Simulation summary

TlRh5S8 [C2/m], temperature: 600, bands: hse06, carriers: holes, doping: 19
functional: strained cells' levels (r2SCAN, without spin-orbit coupling)
hole deformation potential Ξh: 1.5 eV

PaCoSn [F-43m], temperature: 900, bands: hse06, carriers: holes, doping: 19
functional: strained cells' levels (r2SCAN, without spin-orbit coupling)
hole deformation potential Ξh: 0.5 eV